Simulation summary

* ZrPd2Si2 [Cmc21]: DFT-r2SCAN unit cell volume 316.6 Å³, number of formula units Z 4
* AgBiO2 [P21/m]: r²SCAN+rVV10 conventional cell volume 139.0 Å³, number of formula units Z 2
* Cd₂RbBO₃Br₂ [R32]: SevenNet-l3i5 (machine-learned potential) unit cell volume (hexagonal axes) 783.1 Å³, number of formula units Z 3
* TlZn₂AgS₄ [I4̄2m]: DFT-PBEsol conventional cell volume (16 atoms) 349.9 Å³